Computed values

formula & space group & observed & method & result \\
\hline
titanium dioxide & C2 & TiO2 (anatase, I41/amd): band gap = 3.26 eV & DFT-HSE06 & calculated energy gap 4.28 eV \\
PaO$_2$Cl & Cmcm & - & r2SCAN+rVV10 & ΔE$_f$ -3.41 eV/atom \\
Sn$_6$SSe$_3$Te$_2$ & P3m1 & - & DFT-PBEsol & wavenumber of the lowest-lying optical phonon at the Brillouin zone centre (negative if imaginary) 19.33 cm^-1 \\
TaNbSi$_2$ & P$\bar{6}$m2 & - & rSCAN & near-Fermi-level density of states (DOS, window half-width ≈ 0.2 eV) 0.810 states/eV per atom; mean Fermi speed 4.116 10⁵ m/s \\
RbNiMn$_2$O$_6$ & Cm & - & DFT-r2SCAN & maximum atomic magnetic moment μ$_{max}$ 2.47 Bohr magnetons; saturation magnetisation μ_0M_s 0.00 T; energy of the lowest non-ferromagnetic order relative to the ferromagnetic state -16.8 meV per magnetic atom \\
Al3BP4 & P-43m & - & DFT-PBEsol & ΔE$_f$ -0.38 eV/atom \\
CuPt-ordered GaAlAs$_2$ & - & - & DFT-PBEsol & K$_0$ 71 GPa \\
Si$_2$GeO$_6$ & C222 & - & DFT (LDA) & calculated energy gap 4.61 eV \\